Computed values

1. Y2MgN [P63/mmc]: r2SCAN B0 65 GPa
2. Mg2GeSe4 [Pnma], point defect F_Se, crystallographic site 8d, x/a = 0.17, y/b = 0.52, z/c = 0.25: HSE06 (remark: further charges may be stable) (+1/−1) CTL above the VBM 1.40 eV, (+1/−1) CTL below the CBM 1.02 eV
3. HfZr2NiRu2Al3 [Amm2]: r2SCAN lightness in the CIE L*a*b* color space 79, CIE 1976 a* coordinate -1, yellowness (b*) 1, chroma (C*ab) 1
4. alpha'-Sr2SiO4 [Pnma], electrons as charge carriers: r2SCAN with spin–orbit coupling Seebeck coefficient (1e+18 cm⁻³ doping, 300 K) -390 uV/K, Seebeck coefficient (1e+19 cm⁻³ doping, 300 K) -201 uV/K, Seebeck coefficient (1e+20 cm⁻³ doping, 300 K) -62 uV/K
5. LiTi5Te10 [P-1]: r2SCAN+rVV10 magnetic moment per atom 0.00 μ_B/atom
6. Ni3Ir [Cmmm]: r2SCAN Ir-projected spin moment magnitude from a calculation with spin-orbit coupling 0.36 μ_B, total spin moment M_spin with spin–orbit coupling (SOC) 2.42 μB per formula unit
7. monoclinic wolframite ScNbO4: r2SCAN+rVV10 calculated density 4.84 g/cm^3, E_hull (compound itself excluded from the hull) -54 meV atom⁻¹, crystal binding energy relative to isolated atoms 7.12 eV/atom
8. CaY2Rh3 [P4/mmm]: r2SCAN B0 96 GPa
9. rhombohedral KPrS2(10-14) on top of orthorhombic Rh2S3(100): r2SCAN+rVV10 work per unit area to separate the interface into two free surfaces 1.09 J m-2, shortest interfacial contact distance 2.53 angstrom, interfacial dipole shift -1.51 eV
10. Mg5In5Ga2 [C2/m]: r2SCAN real part of the relative permittivity at 633 nm -37, imaginary part of the relative permittivity at 633 nm 20
11. BiF4 [I4_1/amd]: r2SCAN (remark: metallic, and in good metals electrons carry most of the heat) B/G ratio 2.43, speed of sound (longitudinal) 3.56 km s⁻¹, S-wave velocity VS 1.84 km s⁻¹, Debye-averaged speed of sound 2.06 km s⁻¹, Debye temperature 252 K, minimum phonon thermal conductivity 0.68 W m-1 K-1
12. Sr2Al2Ge2P [C2/m]: r2SCAN principal EFG component Vzz at the P site 5.75 ×10²¹ V/m², EFG asymmetry parameter η at the P site 0.05
13. BaPuN2 [P6_3/mmc]: r2SCAN electronic density of states N(EF) with SO coupling 0.04 per eV per atom
14. fluorite CaF2, point defect Tb_Ca: r2SCAN with HSE06 band edges (remark: further charges may be stable) number of unpaired non-4f electrons (q = +1) 0.00, number of unpaired non-4f electrons (q = 0) 1
15. PtGeS [P213]: r2SCAN number of 3p electrons per sulfur atom in filled states 4.5, occupied S 3p band centre relative to the VBM -3.97 eV
16. MgAgInTe3 [Cm], at the lattice parameters of MgAgGaTe3: r2SCAN lowest ω_opt(Γ) (< 0 if imaginary) 19.94 cm⁻¹